CsVPS₅ in P1̄ | r²SCAN+rVV10 | elastic constant (C45) -3.3 GPa | elastic constant (C46) -0.1 GPa | elastic constant (C56) 0.4 GPa
SrLaRu₂Si₂ in P4mm | DFT (r2SCAN) | field gradient Vzz (Sr) -3.11 ×10²¹ V/m² | field gradient's asymmetry (Sr) 0.00 | quadrupole coupling size (Sr) 22.9 MHz | highest NQR line (Sr) 3.82 MHz | field gradient Vzz (La) -1.15 ×10²¹ V/m² | field gradient's asymmetry (La) 0.00
YMgCuP2 in P3m1 | DFT (r2SCAN) | nearest neighbours (Cu–P) 2.40 Å | nearest neighbours (Mg–P) 2.48 Å | nearest neighbours (Y–P) 2.80 Å
Zr₃Cr₈Al in P1 | DFT (r2SCAN) | largest spin moment within a sphere 2.80 μB
ilmenite-type calcium stannate, oxygen-site vacancy (V_O) | r²SCAN with HSE06 band edges (remark: further charges may be stable) | emission width at 300 K (hole capture at charge +1) 0.67 eV
Cu₃Mg₂SbO₆ in R3̄c, valence-band holes | r²SCAN with spin–orbit coupling (remark: The undoped crystal's own electrons and holes change the coefficient by 10 μV/K or more up to 10¹⁸ per cm³ at 900 K, and the second set's often at heavier doping and lower temperature too. Those values hang on the gap, and on giving electrons and holes the same relaxation time. r2SCAN usually makes a gap too narrow. HSE06 gives these bands a gap of 2.50 eV) | Seebeck coefficient at 300 K (doping 1e+18 per cm³) 810 μV/K | Seebeck coefficient at 300 K (doping 1e+19 per cm³) 612 μV/K | Seebeck coefficient at 300 K (doping 1e+20 per cm³) 415 μV/K | Seebeck coefficient at 300 K (doping 1e+21 per cm³) 228 μV/K
Ge4Te3Se in P2/c | r²SCAN+rVV10 | electron density of states mass 0.51 m_e | effective density of conduction states at 300 K 9.2e+18 per cm³ | distance to the next conduction band 0.00 eV | hole mass 0.083 m_e | hole density of states mass 0.16 m_e | effective density of valence states at 300 K 1.6e+18 per cm³
Mg₄Rh₅Sn in P4/mmm | DFT (r2SCAN) | interband ε2 (3 eV) 8.5 | interband ε2 (5 eV) 6.9
Zr3Al in Pm-3m | DFT (r2SCAN) | mean phonon frequency (Zr) 144 cm-1 | mean phonon frequency (Al) 245 cm-1
Ti₂Ru₃Sb₂ in R3m | DFT (r2SCAN) (remark: signs depend on the cell's orientation) | second-harmonic coefficient (d22) 89.9 pm/V | second-harmonic coefficient (d33) 36.2 pm/V | second-harmonic coefficient (d31) -12.8 pm/V
magnesium oxide (MgO), defect pair of a nitrogen dopant on an oxygen site and a magnesium-site vacancy (N_O–V_Mg) | DFT (r2SCAN) (remark: N_O–v_Mg(+5) may not be converged; N_O–v_Mg can rearrange into a lower defect; N_O(+4) may not be converged) | binding energy (positive if they attract) (N_O(+4) + v_Mg(+1) → N_O–v_Mg(+5)) 3.86 eV
CsBa₂TlI₆ in R3 | hybrid DFT (HSE06) | computed smallest direct gap 4.852 eV
TiCoPtZn in F4̄3m | r²SCAN with spin–orbit coupling | orbital moments (spins along a, Pt) 0.008 μB
Co₃RhAl₄ in P4/mmm | DFT (r2SCAN) | plasma frequency 4.05 eV | rms Fermi velocity 5.73 ×10⁵ m/s | resistivity times mean free path 18.2 ×10⁻¹⁶ Ω m² | lowest plasma frequency 3.07 eV | highest plasma frequency 4.46 eV | resistivity times mean free path along best axis 14.4 ×10⁻¹⁶ Ω m²
SrO₃ in Aea2 | SevenNet-0+D3(BJ) (machine-learned potential) | lowest optical phonon at the zone centre (negative if imaginary) 56.41 cm⁻¹
In(101) contact to single-layer SnSe | r²SCAN+rVV10 | unrelaxed work of separation 0.538 J/m² | spacing 3.12 Å | work function of the contact 3.95 eV | change of vacuum level on adding the sheet 0.0281 eV